First-principles data

## GaMn3N (space group Pm-3m, #221)
r²SCAN results
shear modulus: 68 GPa
Young's modulus: 168 GPa

## Ir3LaGe2 (space group P6/mmm, #191)
r²SCAN results
shear modulus: 102 GPa
Young's modulus: 261 GPa
Poisson ratio: 0.28
density: 13.5 g/cm³
hydrostatic bulk modulus: 192 GPa
universal anisotropy index: 0.11

## C34H28CaN2O8P2 (space group C2)
r2SCAN+rVV10 results
shear modulus: 6.2 GPa
Young's modulus: 16.3 GPa
Poisson ratio: 0.32
density: 1.52 g/cm³
hydrostatic bulk modulus: 13.9 GPa
universal anisotropy index: 5.3

## PrBS3 (space group Pna21, #33)
r²SCAN results
shear modulus: 25.5 GPa
Young's modulus: 66.9 GPa
Poisson ratio: 0.31
density: 3.95 g/cm³
hydrostatic bulk modulus: 58.7 GPa
universal anisotropy index: 1.2

## ordered Hf0.75Zr0.25Fe (space group P4/mmm, #123)
r²SCAN results
shear modulus: 77.1 GPa
Young's modulus: 197 GPa
Poisson ratio: 0.28
density: 11.3 g/cm³
hydrostatic bulk modulus: 146 GPa
universal anisotropy index: 0.36

## PbSc2S (space group R3m, #160)
r²SCAN results
shear modulus: 44 GPa
Young's modulus: 111 GPa

## In15RuSb8P8 (space group C2, #5)
r2SCAN+rVV10 results
shear modulus: 24 GPa
Young's modulus: 62 GPa

## InPtPdLa (space group P63mc, #186)
r²SCAN results
shear modulus: 33.7 GPa
Young's modulus: 90.8 GPa
Poisson ratio: 0.35
density: 10.5 g/cm³
hydrostatic bulk modulus: 96.8 GPa
universal anisotropy index: 0.08

## ordered CuAlSe1.5S0.5 (space group C2, #5)
r2SCAN+rVV10 results
shear modulus: 33 GPa
Young's modulus: 86 GPa

## Ga4AgCu3La2 (space group P-4m2, #115)
r²SCAN results
shear modulus: 36.7 GPa
Young's modulus: 97.0 GPa
Poisson ratio: 0.32
density: 7.48 g/cm³
hydrostatic bulk modulus: 90.6 GPa
universal anisotropy index: 0.77

## C15 W2Hf (space group Fd-3m, #227)
r²SCAN results
shear modulus: 102 GPa
Young's modulus: 267 GPa

## PtZrSi (space group Pnma, #62)
r²SCAN results
shear modulus: 109 GPa
Young's modulus: 275 GPa
Poisson ratio: 0.27
density: 10.6 g/cm³
hydrostatic bulk modulus: 196 GPa
universal anisotropy index: 0.11

## Ti4MgN4 (space group I4/m, #87)
r²SCAN results
shear modulus: 148 GPa
Young's modulus: 361 GPa

## Cr3S4-type FeTi2S4 (space group C2/m)
r²SCAN results
shear modulus: 50 GPa
Young's modulus: 122 GPa

## Mo3Sc2Si4 (space group Pnma, #62)
r²SCAN results
shear modulus: 110 GPa
Young's modulus: 274 GPa
Poisson ratio: 0.24
density: 5.82 g/cm³
hydrostatic bulk modulus: 178 GPa
universal anisotropy index: 0.09

## NiCo2Ta (space group P4/mmm, #123)
r²SCAN results
shear modulus: 139 GPa
Young's modulus: 353 GPa
Poisson ratio: 0.27
density: 12.5 g/cm³
hydrostatic bulk modulus: 251 GPa
universal anisotropy index: 0.42